orthorhombic ZnI3Br (space group Fddd) / PBE / density: 1.38 g/cm³ / energy above competing phases: 3 meV/atom / cohesive energy: 1.74 eV/atom
cubic Tl2MnVCl6 (space group Fm-3m) / r²SCAN+rVV10 / density: 5.00 g/cm³ / cohesive energy: 3.62 eV/atom
LiB6C (space group C2/m) / r2SCAN / density: 2.40 g/cm³ / cohesive energy: 5.93 eV/atom / states at Fermi level: 0.083 per eV per atom
orthorhombic CsSrInSe3 (space group Cmcm) / r²SCAN+rVV10 / density: 4.55 g/cm³ / cohesive energy: 3.76 eV/atom
orthorhombic Cs2AuO2Br (space group Cmcm) / r²SCAN+rVV10 / density: 6.21 g/cm³ / energy above competing phases: 10 meV/atom / cohesive energy: 3.37 eV/atom
tetragonal CaVH4 (space group P4/mmm), ISPIN = 1 / r2SCAN / density: 3.09 g/cm³ / cohesive energy: 2.99 eV/atom / states at Fermi level: 0.28 per eV per atom
orthorhombic AuCuO (space group Cmme) / PBE / density: 9.768 g/cm³ / mean distance to the nearest neighbour: 1.937 Å / lattice constant a: 6.263 Å / lattice constant b: 6.844 Å / lattice constant c: 4.387 Å / mean distance from the Au site to its 2 nearest neighbours: 2.075 Å
rhombohedral CaLa2S3F2 (space group R-3m) / r2SCAN / density: 4.55 g/cm³ / cohesive energy: 5.76 eV/atom